Simulation summary

Formula	Space group	Method	Volume of the conventional unit cell [Å³]	Number of formula units Z
SrLaCuS3	Pnma, No. 62	HSE06 hybrid DFT	538.1	4